DFT results

At the r²SCAN+U level, SrCo3(P2O7)2 [P21/c, No. 14] (at a temperature of 600 K) shows a Λ_median of heat-carrying phonons of 12 nm, a median speed of heat-carrying phonons of 3.2 km s⁻¹ and a median lifetime of heat-carrying phonons of 3.2 ps.
At the DFT-r2SCAN level, Zr4CuC2 [Cmcm, No. 63] shows a principal EFG component Vzz at the Cu site of -4.79 ×10²¹ V/m², a quadrupole asymmetry parameter for copper of 0.20, a Cu quadrupolar coupling constant CQ (absolute value) of 25.5 MHz, a highest nuclear quadrupole resonance frequency of copper of 12.8 MHz, a principal EFG component Vzz at the C site of -0.34 ×10²¹ V/m² and a quadrupole asymmetry parameter for carbon of 0.35.
At the DFT-r2SCAN level, La2FeIr4Ge3 [P-4m2, No. 115] shows an enthalpy of formation of -0.78 eV atom⁻¹.
At the r²SCAN+rVV10 level, C24H26Br2Si2 [P-1, No. 2] shows a modulus of elasticity in shear of 4.3 GPa, an elastic modulus of 11.2 GPa, a Poisson's ratio of 0.31, a density of 1.48 g/cm3, a bulk modulus B of 8.7 GPa and a universal anisotropy index (5G_V/GR + KV/KR − 6) of 3.4.
At the DFT-r2SCAN level, SnRuTe [P21/c, No. 14] shows a Te 5s electron count per atom (filled states) of 1.7, an occupied Te 5s band centre relative to the VBM of -11.81 eV, a Te 5p electron count per atom (filled states) of 4.0 and an occupied Te 5p band centre relative to the VBM of -3.60 eV.
According to DFT-r2SCAN, Ti3SnO8 [Immm, No. 71] has a Δa/a (%) per 1% ΔV/V of 0.19, a percent change in lattice parameter b per 1% change in volume of 0.39 and a Δc/c (%) per 1% ΔV/V of 0.42.
At the r²SCAN with HSE06 band edges level, a vacant antimony site (VSb) in SbO(AsO4) [P212121, No. 19] (at the allowed chemical potentials that minimize its formation energy) shows an E_f(q = +3, EF = E_VBM) of 4.85 eV, an E_f(q = +2, EF = E_VBM) of 5.51 eV, an E_f(q = +1, EF = E_VBM) of 6.88 eV, an E_f(q = -1, EF = E_VBM) of 11.51 eV, an E_f(q = -2, EF = E_VBM) of 14.51 eV and an E_f(q = -3, EF = E_VBM) of 17.67 eV.
At the DFT-r2SCAN level, La8CoZn2 [C2/m, No. 12] shows an enthalpy of formation of -0.11 eV atom⁻¹.
According to DFT-r2SCAN, the (510) face of Cu6Sn5 [C2/c, No. 15] (terminated by CuSn3 over 2 Sn) has a surface energy γ of 0.89 J m-2.
According to G0W0 from r²SCAN, Zr4C3N [R-3m, No. 166] has a G0W0 electron lifetime at 2 eV of 10.5 fs, a λ_IMFP of electrons at an energy of 2 eV (G0W0) of 8.4 nm, a λ_IMFP of electrons at an energy of 5 eV (G0W0) of 1.1 nm, a G0W0 hole lifetime at 2 eV of 16.2 fs and a hot-hole inelastic mean free path λh at 2 eV from one-shot GW of 7.9 nm.
According to DFT-r2SCAN, La2CoRh [Amm2] has an average volume per atom of 24.1 Å³/atom.
According to DFT-r2SCAN, the (100) surface of Sr2SnGe [P21/m] (ending in Ge over Sr) has an isotropic surface stress f (tensile positive) of 0.0 N/m.
According to r²SCAN+U shifted to the HSE06 gap, BaCrF5 [C2/c, No. 15] has a n∞ of 1.47, an ε_inf of 2.16, a real refractive index (589 nm) of 1.48, a double refraction at long wavelengths of 0.032, a refractive-index anisotropy at 589 nm of 0.034 and a constringence of 71.
According to DFT-r2SCAN, Co2Al3 [P-3m1, No. 164] has an average volume per atom of 13.4 Å³/atom.
At the r²SCAN shifted to the HSE06 gap level, monazite-type SrSeO4 shows a n∞ of 1.71, an ε_inf of 2.93, a real refractive index (589 nm) of 1.73, a double refraction at long wavelengths of 0.048, a refractive-index anisotropy at 589 nm of 0.051 and a constringence of 59.
According to DFT-r2SCAN, La4PdCu3 [Pmm2, No. 25] has an intraband plasma frequency of 3.12 eV, a root-mean-square Fermi velocity of 3.39 ×10⁵ m/s, a ρ0 × λ of 18.8 ×10⁻¹⁶ Ω m², a ħω_p,min of 2.51 eV, a max. plasma freq. of 3.60 eV and a ρ0λ along the best axis of 13.9 ×10⁻¹⁶ Ω m².